Simulation summary

Ta3VC4 (Pm-3m) by PBEsol → unit-cell volume 84.00 Å³, number of formula units Z 1, volume per atom 10.50 Å³
CdCsKO4Pb (#10) by PBEsol → unit cell volume (8 atoms) 134.0 Å³